tetragonal AsFSe2Sr in P4/nmm, #129 by r2SCAN+rVV10 shifted to the HSE06 gap → ideal solar cell efficiency for a 0.5 μm thick absorber with direct absorption only 15.2 %